Simulation summary

Y₄C₃ [I4̄3d], n-type carriers; HSE06 with spin–orbit coupling; thermoelectric power at 600 K and a carrier density of 1e+18 cm⁻³: -552 μV K⁻¹; thermoelectric power at 600 K and a carrier density of 1e+19 cm⁻³: -356 μV K⁻¹; thermoelectric power at 600 K and a carrier density of 1e+20 cm⁻³: -175 μV K⁻¹; thermoelectric power at 600 K and a carrier density of 1e+21 cm⁻³: -64 μV K⁻¹